Crystal  Symmetry  Functional  Result
SrMnNb2N4  Cmcm, no. 63  r2SCAN  quadrupole coupling size (Mn) 23.6 MHz; highest NQR line (Mn) 7.02 MHz; field gradient Vzz (Nb) -6.24 ×10²¹ V/m²; field gradient's asymmetry (Nb) 0.19; quadrupole coupling size (Nb) 48.3 MHz; highest NQR line (Nb) 8.03 MHz
Sc3Cu3Bi4  I-43d, no. 220  r2SCAN  quadrupole coupling size (Cu) 4.03 MHz; highest NQR line (Cu) 2.01 MHz; field gradient Vzz (Bi) -25.8 ×10²¹ V/m²; field gradient's asymmetry (Bi) 0.00; quadrupole coupling size (Bi) 263 MHz; highest NQR line (Bi) 43.8 MHz
baddeleyite-type tantalum oxide nitride  -  r2SCAN  quadrupole coupling size (O) 1.84 MHz; highest NQR line (O) 0.493 MHz; field gradient Vzz (N) 1.14 ×10²¹ V/m²; field gradient's asymmetry (N) 0.47; quadrupole coupling size (N) 0.564 MHz; highest NQR line (N) 0.489 MHz
TiTaFe2  P4/mmm, no. 123  r2SCAN  quadrupole coupling size (Ta) 178 MHz; highest NQR line (Ta) 38.2 MHz; field gradient Vzz (Fe) 0.09 ×10²¹ V/m²; field gradient's asymmetry (Fe) 0.00